Calculated properties

CdZrS3 [R-3c] by PET-MAD-S 1.6 (machine-learned potential) → unit cell volume (hexagonal axes, 30 atoms) 671.7 Å³
Zr5Mn [Cmmm] by r²SCAN → conventional cell volume 252.7 Å³, number of formula units Z 2
TaNbO2 [R-3m] by r²SCAN → volume of the conventional unit cell (hexagonal axes) 448.9 Å³, number of formula units Z 9
NbMoN [P3m1] by PET-OMat-S (machine-learned potential) → unit-cell volume 39.79 Å³, number of formula units Z 1
CaAg2SbS4 [I-4m2] by r²SCAN → unit cell volume 335.5 Å³, number of formula units Z 2
EuZn2Ge2 [P4/nmm] by PBEsol → unit cell volume (Z = 2) 188.8 Å³
Y2Pt2Ga [Immm] by r²SCAN → unit cell volume 206.5 Å³, number of atoms in the cell 10, volume per atom 20.65 Å³
AlB2P3 [P3m1] by PBEsol (remark: doubtful: it relaxed to a cell whose proportions differ from the given one's by over 8%) → volume of the unit cell 85.36 Å³, number of formula units Z 1, volume per atom 14.23 Å³
Mg2Zn3Se3Te2 [Cm] by r²SCAN → conventional cell volume 531.3 Å³, number of atoms in the cell 20
Ge2Bi2Se5 [Cm] by r²SCAN → cell volume 507.2 Å³, number of atoms in the cell 18
Nb3Mo5 [Cmmm] by PET-MAD-S 1.6 (machine-learned potential) → unit-cell volume (Z = 2) 264.5 Å³, volume per atom 16.53 Å³
Ca2CdPd2 [C2/m] by HSE06 → volume of the unit cell (Z = 2) 231.5 Å³, volume per atom 23.15 Å³
ZnSb2 [Pna2_1] by HSE06 → cell volume V (Z = 4) 378.1 Å³
Ruddlesden-Popper barium orthostannate [I4/mmm] by r²SCAN → volume of the unit cell (Z = 2) 230.3 Å³
Mg2MnB6 [C2/m] by MACE-MPA-0 (machine-learned potential) → volume of the conventional unit cell (18 atoms) 158.1 Å³
HfSn2Se6 [P-3m1] by rVV10 → unit-cell volume (9 atoms) 240.6 Å³, volume per atom 26.73 Å³
Li22Be10O21 [C2] by r²SCAN → conventional cell volume (106 atoms) 828.9 Å³
Fe7Ga3 [C2/m] by r²SCAN → volume of the unit cell (Z = 2) 247.4 Å³
Co3Ir [P2/c] by r²SCAN → cell volume V (16 atoms) 188.6 Å³, volume per atom 11.79 Å³
NbSnS2Se2 [P-3m1] by r²SCAN+rVV10 → cell volume V 135.3 Å³, number of atoms in the cell 6
CaGaO(BO3) [Ccc2] by r²SCAN → cell volume 751.5 Å³, number of formula units Z 8
AlB4N3P2 [Imm2] by PET-MAD-S 1.6 (machine-learned potential) → unit cell volume (20 atoms) 187.6 Å³
Ta2Cr3CN4 [Amm2] by PBEsol → volume of the unit cell 181.7 Å³, number of formula units Z 2, volume per atom 9.084 Å³
GaBi (gallium bismuthide) [R-3m] by PET-MAD-S 1.6 (machine-learned potential) → volume of the unit cell (hexagonal axes) 159.5 Å³, number of atoms in the cell 6